First-principles data

compound & symmetry & method & bulk elastic modulus [GPa] \\
\hline
Bi$_2$ZnO$_6$ & #136 & r2SCAN & 148 \\
SrLaZnRuO6 & Pc & r2SCAN & 156 \\
Ni$_2$OsO$_4$ & #141 & r2SCAN+U & 183 \\
YAsTe & Pnma & r2SCAN & 68 \\
Al$_7$BN$_8$ & #8 & r2SCAN & 221 \\
XeF$_4$ & #14 & r2SCAN+rVV10 & 18 \\
LiTlCl$_4$ & #12 & r2SCAN+rVV10 & 19 \\
Fe3Co & P4/nmm & SevenNet-l3i5 (machine-learned potential) & 333 \\
ScGa & #65 & r2SCAN & 85 \\
Sc3Pt3CuGe2 & P-62m & PBEsol & 158 \\
CsTb$_2$Ag$_3$Se$_5$ & #63 & r2SCAN+rVV10 & 49 \\
InGa$_6$Sb$_7$ & #160 & MACE-MPA-0 (machine-learned potential) & 47 \\